Simulation summary

RbDyO2 (R-3m), Mg on Dy's site, in the growth that favours it most
functional: r²SCAN with HSE06 band edges
formation energy with Fermi level at valence band top (charge +1): 1.37 eV
formation energy with Fermi level at valence band top (charge 0): 1.78 eV
formation energy with Fermi level at valence band top (charge -1): 2.96 eV